First-principles data

r2SCAN with HSE06 band edges run on ZnIn₂SnP₄ (space group I-42m), antisite Zn on the In sublattice (ZnIn), defect formation energy minimized over growth conditions finished: charge-state +1 formation energy (EF at the VB maximum) = 1.52 eV, charge-state 0 formation energy (EF at the VB maximum) = 0.87 eV, charge-state -1 formation energy (EF at the VB maximum) = 0.91 eV
r2SCAN with HSE06 band edges run on Bi2Mo3O12 (space group P21/c), Mn on Mo's site, site 4e at 0.26 0.13 0.8, in the growth that favours it most finished: charge-state -1 formation energy (EF at the VB maximum) = 4.11 eV, charge-state -2 formation energy (EF at the VB maximum) = 6.57 eV, charge-state -3 formation energy (EF at the VB maximum) = 9.19 eV
r2SCAN with HSE06 band edges run on HP3-silicon disulfide, Cl on the S site (ClS), defect formation energy minimized over growth conditions finished: charge-state +1 formation energy (EF at the VB maximum) = -0.77 eV, charge-state 0 formation energy (EF at the VB maximum) = 1.88 eV, charge-state -1 formation energy (EF at the VB maximum) = 4.98 eV
r2SCAN with HSE06 band edges run on La(CN₂)Cl (space group P2₁/m), H at an interstitial site (Hᵢ), defect formation energy minimized over growth conditions finished: charge-state +1 formation energy (EF at the VB maximum) = -0.61 eV, charge-state 0 formation energy (EF at the VB maximum) = 2.64 eV, charge-state -1 formation energy (EF at the VB maximum) = 5.35 eV
r2SCAN with HSE06 band edges run on beta-GaAlO₃, antisite Al on the Ga sublattice (AlGa), defect formation energy minimized over growth conditions finished: charge-state 0 formation energy (EF at the VB maximum) = -0.01 eV
r2SCAN with HSE06 band edges run on Zn2SeS (space group R3m), Li on Zn's site, site 3a at 0 0 0.49, in the growth that favours it most finished: charge-state +1 formation energy (EF at the VB maximum) = 1.74 eV, charge-state 0 formation energy (EF at the VB maximum) = 0.99 eV, charge-state -1 formation energy (EF at the VB maximum) = 1.09 eV
r2SCAN+rVV10 with HSE06 band edges run on chalcopyrite silver aluminum telluride, native Te interstitial (Teᵢ), defect formation energy minimized over growth conditions (remark: further charges may be stable) finished: charge-state +2 formation energy (EF at the VB maximum) = 1.64 eV, charge-state +1 formation energy (EF at the VB maximum) = 1.70 eV, charge-state 0 formation energy (EF at the VB maximum) = 2.03 eV, charge-state -1 formation energy (EF at the VB maximum) = 3.91 eV, charge-state -2 formation energy (EF at the VB maximum) = 5.62 eV
r2SCAN with HSE06 band edges run on delafossite silver indium oxide, O vacancy (VO), in equilibrium with the host's decomposition products (remark: further charges may be stable) finished: charge-state 0 formation energy (EF at the VB maximum) = 2.81 eV
r2SCAN with HSE06 band edges run on marcasite-type ruthenium diphosphide, Se on the P site (SeP), defect formation energy minimized over growth conditions (remark: further charges may be stable) finished: charge-state +1 formation energy (EF at the VB maximum) = -0.18 eV
r2SCAN+rVV10 with HSE06 band edges run on Cu3TaTe4 (space group P-43m), F on Te's site, in the growth that favours it most (remark: further charges may be stable) finished: charge-state +1 formation energy (EF at the VB maximum) = 1.42 eV, charge-state 0 formation energy (EF at the VB maximum) = 2.90 eV, charge-state -1 formation energy (EF at the VB maximum) = 4.31 eV
r2SCAN with HSE06 band edges run on Bi₆Ti₃TeO₁₈ (space group P1), Te vacancy (VTe), defect formation energy minimized over growth conditions finished: charge-state +4 formation energy (EF at the VB maximum) = 2.41 eV, charge-state +3 formation energy (EF at the VB maximum) = 3.75 eV, charge-state 0 formation energy (EF at the VB maximum) = 6.79 eV, charge-state -1 formation energy (EF at the VB maximum) = 7.53 eV, charge-state -2 formation energy (EF at the VB maximum) = 8.92 eV, charge-state -3 formation energy (EF at the VB maximum) = 10.63 eV
r2SCAN with HSE06 band edges run on Dy₂ZnS₄ (space group Pnma), Li on the Zn site (LiZn), defect formation energy minimized over growth conditions (remark: further charges may be stable) finished: charge-state +1 formation energy (EF at the VB maximum) = 1.40 eV, charge-state 0 formation energy (EF at the VB maximum) = 1.23 eV, charge-state -1 formation energy (EF at the VB maximum) = 1.63 eV